FeCo2Ni (C2/m) by MACE-MPA-0 (machine-learned potential) → volume of the unit cell (Z = 2) 90.60 Å³
rhombohedral Ru4GeSi3 (R3, rhombohedral) by revPBE → volume of the unit cell (hexagonal axes, 24 atoms) 332.5 Å³
monoclinic In4Al2As3Sb3 (Cm, monoclinic) by DFT-PBE → volume of the unit cell 731.9 Å³, number of atoms in the cell 24
monoclinic Cs3KNa2Y2(O2)F10 (C2/c, monoclinic) by r2SCAN+rVV10 → volume of the unit cell 1454 Å³, number of atoms in the cell 80, volume per atom 18.18 Å³
monoclinic WMoSSe3 (P21/m, monoclinic) by MACE-MPA-0+D3(BJ) (machine-learned potential) → volume of the unit cell 240.0 Å³, number of formula units Z 2
hexagonal Nb4InB2P (P-6m2, hexagonal) by DFT-r2SCAN → volume of the unit cell 123.1 Å³, number of formula units Z 1
Cs2Pd2NpSe4 (C2/m) by r2SCAN+rVV10 → volume of the unit cell 511.4 Å³, number of formula units Z 2
tsumoite (bismuth monotelluride) by GFN1-xTB (tight binding) → volume of the unit cell (12 atoms) 370.9 Å³
hexagonal Lu2NiSi3 (P-6m2, hexagonal) by PET-OMat-S (machine-learned potential) → volume of the unit cell 104.9 Å³, number of atoms in the cell 6
orthorhombic Ti3NiN (Cmcm, orthorhombic) by optPBE-vdW → volume of the unit cell (Z = 4) 258.7 Å³, volume per atom 12.93 Å³
orthorhombic Er2Nd5Mn8Si10 (Cmmm, orthorhombic) by DFT-PBE → volume of the unit cell 905.0 Å³, number of atoms in the cell 50, volume per atom 18.10 Å³
scheelite-type sodium metaperiodate by PBE+D3 → volume of the unit cell 341.0 Å³, number of atoms in the cell 24
Ba4Mg4As3PO2 (Amm2) by GAM → volume of the unit cell 695.9 Å³, number of formula units Z 2, volume per atom 24.85 Å³
triclinic BaFe2IrO6(O2) (P-1, triclinic) by DFT-r2SCAN → volume of the unit cell (12 atoms) 153.0 Å³
rhombohedral Li2Ti3N4 (R-3m, rhombohedral) by DFT-r2SCAN → volume of the unit cell (hexagonal axes, 27 atoms) 244.4 Å³
Si2CGe (Pmn21) by DFT-PBEsol → volume of the unit cell (Z = 2) 118.3 Å³, volume per atom 14.78 Å³